At the RPA@r2SCAN level, NbMoVCrC2 in P4mm shows an energy of mixing ΔE_mix (reference states: NbMoCr2C2 and NbMoV2C2, both in space group P4mm) of -22.55 meV atom⁻¹.